DFT results

Mg2CoH5 (P4/nmm), (201) surface, ending in 2 H (out of CoH4) over half a plane of Mg2H2, CoH2 (out of CoH4) and 2 Mg | r²SCAN | half the trace of the surface stress tensor (tensile positive) 0.4 N/m
Cd4ZnS5 (R3m), (11-20) surface, ending in Cd4ZnS5 over Cd4ZnS5 | r²SCAN | half the trace of the surface stress tensor (tensile positive) 0.2 N/m